DFT results

[DFT-HSE06] Nb2Ti3V4 in No. 164, (0001) biaxial strain, ε = +2%: density of states within about 0.2 eV of the Fermi energy = 0.631 states/eV per atom, energy difference ΔE with respect to the unstrained lattice = 11.41 meV per atom, ⟨σ∥⟩ (tension positive) = 5.839 GPa
[WC+SOC] La3Sb2Se in No. 164: density of states within about 0.2 eV of the Fermi energy = 0.388 states/eV per atom
[MS0] Ta2Co in No. 140, (110) biaxial strain, ε = -2% (remark: doubtful: the average over energy may be far from the value at the Fermi level itself, and can even change the other way): density of states within about 0.2 eV of the Fermi energy = 0.829 states/eV per atom
[DFT-r2SCAN] MnAu5 in P-62m, +4.5% shear strain between [0001] and [1-100]: density of states within about 0.2 eV of the Fermi energy = 0.333 states/eV per atom, spin polarization near the Fermi level = -19.18 %, maximum local spin moment = 4.427 μ_B, energy difference ΔE with respect to the unstrained lattice = 2.742 meV per atom, shearing stress (τ) = 1.160 GPa